formula, space group, theory, result
Nb2CoGe, P21/m, r²SCAN, mean Bader charge (Nb) 1.05 e; mean Bader charge (Co) -1.00 e; mean Bader charge (Ge) -1.11 e
tetragonal Cs₃ZnH₅, I4/mcm, r²SCAN, mean Bader charge (Cs) 0.79 e; mean Bader charge (Zn) 0.60 e; mean Bader charge (H) -0.59 e
monoclinic Sr₃La₂UAs₆, C2/m, r²SCAN+rVV10, mean Bader charge (Sr) 1.43 e; mean Bader charge (La) 1.67 e; mean Bader charge (U) 1.76 e; mean Bader charge (As) -1.56 e
monoclinic Li₂Cu₂PaTe₄, C2/m, r²SCAN+rVV10, mean Bader charge (Li) 0.90 e; mean Bader charge (Cu) 0.07 e; mean Bader charge (Pa) 1.76 e; mean Bader charge (Te) -0.92 e
famatinite-type Cu₃SbSe₄, -, r²SCAN, mean Bader charge (Cu) 0.44 e; mean Bader charge (Sb) 1.03 e; mean Bader charge (Se) -0.58 e
hexagonal LaNiSi, P6₃/mmc, r²SCAN, mean Bader charge (La) 1.49 e; mean Bader charge (Ni) -0.79 e; mean Bader charge (Si) -0.71 e
monoclinic BaSb₂Se₄, P2₁/c, r²SCAN+rVV10, mean Bader charge (Ba) 1.48 e; mean Bader charge (Sb) 1.00 e; mean Bader charge (Se) -0.87 e
cubic Y₄Fe₇Ge₆, Im3̄m, r²SCAN, mean Bader charge (Y) 1.62 e; mean Bader charge (Fe) -0.09 e; mean Bader charge (Ge) -0.98 e
SrAl2O4, P63, r²SCAN, mean Bader charge (Sr) 1.66 e; mean Bader charge (Al) 2.56 e; mean Bader charge (O) -1.69 e
C24H26N4, P-1, r²SCAN+rVV10, mean Bader charge (N) -1.30 e
monoclinic Sr₆Bi₂PSe, P2₁/c, r²SCAN+rVV10, mean Bader charge (Sr) 1.36 e; mean Bader charge (Bi) -2.17 e; mean Bader charge (P) -2.17 e; mean Bader charge (Se) -1.66 e
K2(ClF4)(HF2), P-1, r²SCAN, mean Bader charge (K) 0.91 e; mean Bader charge (H) 0.73 e; mean Bader charge (Cl) 1.19 e; mean Bader charge (F) -0.62 e
monoclinic C₂H₆SeSCl₂, P2₁, r²SCAN+rVV10, mean Bader charge (C) -0.18 e; mean Bader charge (H) 0.11 e; mean Bader charge (Se) 0.52 e; mean Bader charge (S) 0.21 e; mean Bader charge (Cl) -0.52 e
tetragonal SrCa₂ZnN, P4/mmm, r²SCAN+rVV10, mean Bader charge (Sr) 1.29 e; mean Bader charge (Ca) 1.33 e; mean Bader charge (Zn) -1.87 e; mean Bader charge (N) -2.08 e
tetragonal BaFeSn₃, I4mm, r²SCAN, mean Bader charge (Ba) 1.24 e; mean Bader charge (Fe) -0.06 e; mean Bader charge (Sn) -0.39 e
CsVO(SO4)2, P21/c, r²SCAN, mean Bader charge (Cs) 0.94 e; mean Bader charge (V) 2.34 e; mean Bader charge (S) 4.07 e; mean Bader charge (O) -1.27 e
tetragonal Ni₄PtCu₁₅, P4/mmm, r²SCAN, mean Bader charge (Ni) -0.07 e; mean Bader charge (Pt) -0.69 e; mean Bader charge (Cu) 0.07 e
monoclinic Ag₂GeO₂F₂, C2/m, r²SCAN, mean Bader charge (Ag) 0.71 e; mean Bader charge (Ge) 2.57 e; mean Bader charge (O) -1.24 e; mean Bader charge (F) -0.75 e
tetragonal TiNiPdAu, I4̄m2, r²SCAN, mean Bader charge (Ti) 1.55 e; mean Bader charge (Ni) -0.15 e; mean Bader charge (Pd) -0.57 e; mean Bader charge (Au) -0.84 e
monoclinic Rh₂SnAs, P2₁/c, r²SCAN, mean Bader charge (Rh) -0.38 e; mean Bader charge (Sn) 0.70 e; mean Bader charge (As) 0.07 e
rhombohedral AgAlO₂ (silver aluminum oxide), R3m, r²SCAN, mean Bader charge (Ag) 0.55 e; mean Bader charge (Al) 2.58 e; mean Bader charge (O) -1.57 e
hexagonal YHSe, P6̄m2, r²SCAN, mean Bader charge (Y) 1.92 e; mean Bader charge (H) -0.64 e; mean Bader charge (Se) -1.28 e
Co5Ni, C2/m, r²SCAN, mean Bader charge (Co) 0.04 e; mean Bader charge (Ni) -0.20 e
monoclinic MnCo₃As₄, P2/m, r²SCAN, mean Bader charge (Mn) 0.88 e; mean Bader charge (Co) 0.23 e; mean Bader charge (As) -0.39 e